Computed values

GGA-PBEsol gives L21 TiCu2Al a unit-cell volume of 211.8 Å³ and a number of formula units Z of 4. r²SCAN predicts that Mn3Sn [Fm-3m] (remark: not the ground state) has a unit cell volume (16 atoms) of 260.1 Å³. r²SCAN+U gives TiGeVO6 [Pna21] a volume of the unit cell of 349.9 Å³ and a number of atoms in the cell of 36. MACE-MPA-0+D3(BJ) (machine-learned potential) predicts that Mg2Zn3Se3Te2 [R3m] has a unit-cell volume (hexagonal axes) of 796.8 Å³ and a number of atoms in the cell of 30.